silver aluminum selenide AgAl5Se8 [P-42m]
functional: r²SCAN+rVV10 shifted to the HSE06 gap
refractive index at long wavelengths: 2.39
electronic permittivity: 5.73
refractive index at 589 nm: 2.53
birefringence at long wavelengths: 0.030
birefringence at 589 nm: 0.033
onset of direct absorption at 1 per μm: 2.68 eV